DFT results

Crystal	Space group	System	Method	Calculated electronic band gap [eV]	experimental value
titanium monosilicide (TiSi)	P6_3/mmc	-	HISS	0.00	TiSi (Pnma): band gap 0 eV (metallic, no gap)
CH2N4	P1	-	HSE	6.53	-
titanium copper boride TiCuB	Cmcm	-	HSE	0.00	-
Fe2Zr3Si4	C2/m	(010) surface, 5.8 Å film	DFT-LDA	0.00	-
As2Se6Te	C2/m	-	HSE	0.00	-
BaSr2Sc4O9	R-3m	-	LDA (VWN)	2.64	-
BaPd4SnAs2	P4/mmm	-	r²SCAN	0.00	-
CTi2Tl MAX phase	-	-	r²SCAN	0.00	-